DFT results

TaAsP in P-1, triclinic by HSE06 => unit cell volume (6 atoms) 101.1 Å³, volume per atom 16.84 Å³
Y5Zr3N8 in R-3m by LDA => cell volume (hexagonal axes, Z = 3) 619.2 Å³
Co6CrW4Si in R-3m, rhombohedral by PBEsol => cell volume V (hexagonal axes, 36 atoms) 424.8 Å³
VHfSi2 in R-3m, rhombohedral by PET-OMat-S (machine-learned potential) => conventional cell volume (hexagonal axes) 188.8 Å³, number of atoms in the cell 12
Ba2PBr in R-3m, rhombohedral by r2SCAN+rVV10 => unit-cell volume (hexagonal axes) 442.0 Å³, number of atoms in the cell 12
In3Tm in Pm-3m, cubic by revPBE => unit cell volume (4 atoms) 101.6 Å³
AgAlS2O8 in C2/m by r2SCAN => unit-cell volume 287.9 Å³, number of atoms in the cell 24
SnSc2PbO6 in P4/mmm, tetragonal by PBE => conventional cell volume (Z = 1) 136.7 Å³
KScO2 in R-3m by LDA => unit cell volume (hexagonal axes) 155.0 Å³, number of formula units Z 3
CeScCl5 in P21/m by r2SCAN+U => conventional cell volume 345.9 Å³, number of formula units Z 2, volume per atom 24.71 Å³
HgCdBr2I2 in P-4m2, tetragonal by PBE+D3(BJ) => volume of the conventional unit cell 219.9 Å³, number of formula units Z 1
Rh in R-3m by r2SCAN => unit cell volume (hexagonal axes) 123.8 Å³, number of atoms in the cell 9
CaPd2GeSi in I4mm by MACE-MPA-0 (machine-learned potential) => unit-cell volume (10 atoms) 183.4 Å³
ZnHg2Se2S in Cmc21, orthorhombic by r2SCAN+rVV10 => cell volume 608.6 Å³, number of formula units Z 4, volume per atom 25.36 Å³
LaInAl3 in I4mm by PBEsol+D3(BJ) => unit-cell volume (10 atoms) 212.9 Å³
HfZrTaO6 in Cmcm by SevenNet-0 (machine-learned potential) => cell volume V (36 atoms) 391.8 Å³